Computed values

crystal, symmetry, system, functional, result
SmCoSi₂, Cmcm, -, DFT (r2SCAN), Sm 5d partial density of states at the Fermi level per eV per Sm atom 0.50; Co 3d partial density of states at the Fermi level per eV per Co atom 0.74; Si 3p partial density of states at the Fermi level per eV per Si atom 0.21
Sr₄SnN₄, P-1, -, r2SCAN shifted to the HSE06 gap, refractive index at 589 nm for light polarized at 32° to b 2.62; RI at 589 nm (50° from the c axis) 2.68; index of refraction at 19° to the a-axis for a wavelength of 589 nm 2.80
germanium(II) telluride, Pnma, "(100) surface plane, Ge termination above Te", r2SCAN+rVV10, specific surface energy 0.2 J m-2
Ti₇WN₈, Fm-3m, -, DFT (r2SCAN), density 6.86 g/cm3; atomisation energy per atom 6.65 eV per atom; Fermi-level density of states 0.41 per eV per atom